olivine-type magnesium thioaluminate, Al-on-S antisite defect (Al_S), 4c position, (x, y, z) = (0.07, 0.25, 0.77)
functional: DD-RSH-CAM
remark: further charges may be stable
transition level above valence band (0/-1): 3.55 eV
transition level below conduction band (0/-1): 1.18 eV
transition level above valence band (-1/-2): 4.06 eV
transition level below conduction band (-1/-2): 0.68 eV
transition level above valence band (-2/-3): 4.06 eV
transition level below conduction band (-2/-3): 0.67 eV

Ga4Sb2SeSn [I-42m], Sb-site C (C_Sb)
functional: DD-RSH-CAM
transition level above valence band (0/-1): 0.02 eV
transition level below conduction band (0/-1): 0.73 eV

BaCuSe3Y [Cmcm], Se vacancy (V_Se), 8f site, fractional coordinates 0, 0.36, 0.56
functional: HSE06
remark: further charges may be stable
transition level above valence band (+2/+1): 1.00 eV
transition level below conduction band (+2/+1): 0.78 eV
transition level above valence band (+1/0): 1.28 eV
transition level below conduction band (+1/0): 0.50 eV

anatase TiO2 [I41/amd], Al on Ti's site next to Nb on Ti's site
functional: r²SCAN
transition level above valence band (+1/0): 0.06 eV

BaSiN2 [Cmce], N vacancy, site 8f at 0 0.1 0.42
functional: DD-RSH-CAM
transition level above valence band (+3/+2): 0.70 eV
transition level below conduction band (+3/+2): 4.09 eV
transition level above valence band (+2/+1): 1.02 eV
transition level below conduction band (+2/+1): 3.77 eV
transition level above valence band (+1/0): 3.46 eV
transition level below conduction band (+1/0): 1.34 eV

GeRhTe [Pbca], Rh vacancy (V_Rh)
functional: HSE06
remark: further charges may be stable
transition level above valence band (+1/0): 0.28 eV
transition level below conduction band (+1/0): 0.38 eV

beta-Ga2O3 [C2/m], Hf on Ga's site next to Li on Ga's site
functional: PBE0
transition level above valence band (+2/+1): 1.05 eV
transition level above valence band (+1/0): 1.24 eV
transition level above valence band (0/-1): 1.54 eV

ferroelectric orthorhombic hafnium dioxide, H-H pair (H_i–H_i)
functional: HSE06
transition level above valence band (+2/0): 3.83 eV
transition level below conduction band (+2/0): 2.25 eV
transition level above valence band (0/-2): 4.08 eV
transition level below conduction band (0/-2): 2.01 eV

diamond cubic silicon [Fd-3m], S-C pair (S_Si–C_i)
functional: r²SCAN
remark: S_Si–C_i(0) can rearrange into a lower defect; S_Si–C_i(0) has rearranged away from the named sites; S_Si–C_i can rearrange into a lower defect
transition level above valence band (+1/0): -0.02 eV

4H-silicon carbide, C-site Cu (Cu_C), at (0, 0, 0.19), Wyckoff 2a
functional: DD-RSH-CAM
remark: further charges may be stable
transition level above valence band (+3/+2): 1.46 eV
transition level below conduction band (+3/+2): 1.89 eV
transition level above valence band (+2/+1): 1.51 eV
transition level below conduction band (+2/+1): 1.85 eV
transition level above valence band (+1/0): 2.00 eV
transition level below conduction band (+1/0): 1.36 eV

Ba2WO3F4 [Cc], La on Ba's site, site 4a at 0 0.12 0
functional: DD-RSH-CAM
remark: further charges may be stable
transition level above valence band (+1/0): 5.88 eV
transition level below conduction band (+1/0): 1.52 eV

MgGeTe2 [R-3m], interstitial Ge
functional: r2SCAN+rVV10 with HSE06 band edges
remark: further charges may be stable
transition level above valence band (+2/+1): 0.62 eV
transition level below conduction band (+2/+1): 0.00 eV
transition level above valence band (+1/0): 0.63 eV
transition level below conduction band (+1/0): 0.00 eV

cubic perovskite barium tin oxide, O interstitial (O_i)
functional: r2SCAN with HSE06 band edges
transition level above valence band (+1/0): 0.72 eV
transition level below conduction band (+1/0): 1.79 eV

zinc-blende GeSi [F-43m], B on Si's site
functional: DD-RSH-CAM
transition level above valence band (0/-1): 0.03 eV
transition level below conduction band (0/-1): 0.97 eV

CdZnTe2 [Cm], Te on Zn's site, site 2a at 0.75 0 0.42
functional: HSE06
transition level above valence band (-1/-2): 1.22 eV
transition level below conduction band (-1/-2): 0.62 eV

SiO2 [C2221], Al on Si's site
functional: DD-RSH-CAM
remark: further charges may be stable
transition level above valence band (0/-1): 3.98 eV
transition level below conduction band (0/-1): 7.04 eV